DFT results

r²SCANh gives tetragonal NbBe8Sn7As16 in I-4 a net moment of 0.03 μB per atom.